Task: estimate the mBEEF result for Zn3PbTe4 (P-43m).
Answer: cell volume V (8 atoms) 266.7 Å³

Q: What does HISS give for LiLuZn (P-62m)?
A: The volume of the conventional unit cell (9 atoms) is 186.9 Å³ and the volume per atom is 20.76 Å³.

Task: estimate the SevenNet-l3i5 (machine-learned potential) result for RuNbTa (Fmmm).
Answer: conventional cell volume 424.9 Å³, number of atoms in the cell 24 and volume per atom 17.70 Å³

Q: What does PET-OMAD-S (machine-learned potential) give for AlYN2 (C2/m)?
A: The cell volume V (Z = 4) is 220.0 Å³ and the volume per atom is 13.75 Å³.

Q: What does r2SCAN give for Hf3Co2Cu3 (P-62m)?
A: The volume of the unit cell is 121.6 Å³, the number of atoms in the cell is 8 and the volume per atom is 15.20 Å³.

Q: What does SevenNet-0 (machine-learned potential) give for Pd5Co (R32)?
A: The cell volume V (hexagonal axes, 18 atoms) is 267.5 Å³.

Q: What does r2SCAN+rVV10 give for Ti4C3O (Cmmm)?
A: The unit cell volume (16 atoms) is 159.4 Å³.

Q: What does PBE give for ZrO2 (zirconium oxide) (P42/nmc)?
A: The cell volume is 68.67 Å³, the number of atoms in the cell is 6 and the volume per atom is 11.44 Å³.

Q: What does r2SCAN give for CaSr (P4/mmm)?
A: The volume of the conventional unit cell is 99.26 Å³ and the number of formula units Z is 1.

Task: estimate the HSE06 result for KAlSeTe (P21).
Answer: conventional cell volume 522.0 Å³ and number of atoms in the cell 16

Task: estimate the r2SCAN result for Ba3YRu2O9 (P63/mmc).
Answer: unit cell volume (Z = 2) 437.7 Å³ and volume per atom 14.59 Å³

Task: estimate the PBEsol result for ZnLi4GeO4 (C2/m).
Answer: volume of the conventional unit cell 203.0 Å³, number of atoms in the cell 20 and volume per atom 10.15 Å³